DFT results

tetragonal Ca$_2$OSe [P4/nmm] was studied in PBEsol, where its unit cell volume (8 atoms) equals 161.9 Å³.
Within PBEsol, orthorhombic BiTaO$_4$ [Cmmm] is found to have a volume of the unit cell of 169.3 Å³ and a number of formula units Z of 2.
trigonal Ga$_5$AlN$_6$ [P3m1] was studied in PBE, where its unit-cell volume equals 143.1 Å³ and its number of formula units Z equals 1.
Within SCAN, cubic SrCaRuH$_6$ [F$\bar{4}$3m] is found to have a volume of the unit cell (Z = 4) of 403.2 Å³.
Within HSE06, Ag2CaSnS4 [I-42m] is found to have a unit cell volume of 414.2 Å³, a number of formula units Z of 2 and a volume per atom of 25.89 Å³.
Within r2SCAN+rVV10, orthorhombic AmBr$_3$ [Cmcm] is found to have a unit cell volume of 471.8 Å³ and a number of formula units Z of 4.
monoclinic AlPb [C2/m] was studied in PBEsol, where its volume of the unit cell equals 191.6 Å³ and its number of atoms in the cell equals 8.
Within MACE-MPA-0+D3(BJ) (machine-learned potential), KLaSn2O6 [P4/mmm] is found to have a cell volume V (Z = 1) of 135.7 Å³.
monoclinic Ni$_3$Pd$_6$Te [C2/m] was studied in r²SCAN, where its unit cell volume (20 atoms) equals 289.0 Å³ and its volume per atom equals 14.45 Å³.
tetragonal Ba$_2$SrCl$_6$ [I4/mmm] was studied in r2SCAN+rVV10, where its volume of the unit cell equals 555.3 Å³ and its number of formula units Z equals 2.
IrCoNiCu [Pmm2] was studied in PBE, where its unit cell volume equals 48.62 Å³ and its number of atoms in the cell equals 4.
Within r²SCAN, orthorhombic Zr$_3$Co$_6$P$_5$ [Pmmn] is found to have a cell volume V of 361.2 Å³, a number of atoms in the cell of 28 and a volume per atom of 12.90 Å³.
Within r2SCAN+D3(BJ), tetragonal ZnSe [P4/nmm] is found to have a cell volume V (4 atoms) of 88.48 Å³ and a volume per atom of 22.12 Å³.
Within SCAN+rVV10, tetragonal CuAl$_3$As$_2$S$_2$ [P$\bar{4}$m2] is found to have a unit cell volume (8 atoms) of 162.3 Å³.
cubic UAl$_3$ [Pm$\bar{3}$m] was studied in PET-OMat (a learned potential that was trained on PBE), at its own relaxed structure and not DFT's, where its unit cell volume equals 77.44 Å³ and its number of formula units Z equals 1.
Within PET-OMat-S (machine-learned potential), monoclinic Ga$_3$AlAs$_3$Sb [Pm] is found to have a cell volume of 202.4 Å³, a number of formula units Z of 1 and a volume per atom of 25.31 Å³.
Within RPBE, ZrMoN2 [P-6m2] is found to have a unit-cell volume of 44.80 Å³, a number of formula units Z of 1 and a volume per atom of 11.20 Å³.
Within vdW-DF3-opt2, perite PbBiO$_2$Cl is found to have a conventional cell volume (20 atoms) of 391.8 Å³.
Within r²SCAN, orthorhombic ZrSnGe [Cmcm] is found to have a volume of the conventional unit cell of 3516 Å³ and a number of atoms in the cell of 156.
monoclinic Pb$_2$Ge(SeO$_3$)$_4$ [P2$_1$/c] was studied in r²SCAN, where its conventional cell volume equals 558.2 Å³ and its number of formula units Z equals 2.
monoclinic AlGaPAs [Cm] was studied in PET-MAD-S 1.6 (machine-learned potential), where its volume of the conventional unit cell equals 172.7 Å³ and its number of atoms in the cell equals 8.
Within HSE06, tetragonal LaVSe$_4$ [I4$_1$/a] is found to have a cell volume V (Z = 4) of 648.3 Å³.
Within r²SCAN, tetragonal Co$_2$NiGaN [P4/mmm] is found to have a cell volume V (Z = 1) of 51.95 Å³.
MgMo2O7 [P21/c] was studied in r2SCAN+U, where its cell volume V (Z = 4) equals 633.6 Å³ and its volume per atom equals 15.84 Å³.